La2Zr2O5S2 (space group I4/mmm), holes / HSE06 with spin–orbit coupling / Seebeck coefficient S at T = 600 K and doping concentration 1e+18 cm⁻³ 602 uV/K / Seebeck coefficient S at T = 600 K and doping concentration 1e+19 cm⁻³ 405 uV/K / Seebeck coefficient S at T = 600 K and doping concentration 1e+20 cm⁻³ 219 uV/K / Seebeck coefficient S at T = 600 K and doping concentration 1e+21 cm⁻³ 91 uV/K